[HSE06] C12H11CdN9O3 (C2, No. 5): computed least direct gap = 3.92 eV, computed band gap with spin-orbit coupling = 3.86 eV
[HSE06] CsRbSe (Pnma, No. 62): computed least direct gap = 2.95 eV, computed band gap with spin-orbit coupling = 2.90 eV
[HSE06] Be2Cs2O3 (P2_1/c, No. 14): computed least direct gap = 4.87 eV, computed band gap with spin-orbit coupling = 4.76 eV
[HSE06] Ag3Te8Y3Zr (R-3m, No. 166): computed least direct gap = 1.16 eV, computed band gap with spin-orbit coupling = 0.68 eV, computed least direct gap with spin-orbit coupling = 0.87 eV